First-principles data

Compound	Space group	System	lab value	Theory	Result
Ca5(BO3)3F	Cm	-	-	r²SCAN	density 2.91 g/cm³; energy above competing phases 4 meV/atom; cohesive energy 6.31 eV/atom
antifluorite rubidium telluride	-	-	Rb2Te (phase not stated): density = 3.62 g/cm³ (pycnometric)	r²SCAN	density 3.17 g/cm³; cohesive energy 2.46 eV/atom
TlAsF6	Fm-3m	-	-	r²SCAN	density 3.51 g/cm³; energy above competing phases 42 meV/atom; cohesive energy 3.57 eV/atom
BeCoNaH6	P3m1, trigonal	-	-	r²SCAN	density 1.81 g/cm³; energy above competing phases -42 meV/atom; cohesive energy 2.83 eV/atom
Sc3Si2	Pnma, orthorhombic	no spin	-	GGA-PBE	density 3.07 g/cm³; cohesive energy 4.93 eV/atom; states at Fermi level 0.95 per eV per atom
Zn2MgS3	I-4m2, tetragonal	-	-	GGA-PBEsol	density 3.424 g/cm³; mean distance to the nearest neighbour 2.348 Å; lattice constant a 3.849 Å; lattice constant c 16.44 Å; mean distance from the S site to its 4 nearest neighbours 2.363 Å
Ru2Ta3Y	P4/mmm, tetragonal	-	-	r²SCAN	density 13.03 g/cm³; energy above competing phases -37 meV/atom; cohesive energy 7.10 eV/atom; states at Fermi level 0.51 per eV per atom
LiNbO3-type LiOsO3	R3c	-	-	r²SCAN	density 8.33 g/cm³; energy above competing phases -35 meV/atom; cohesive energy 5.16 eV/atom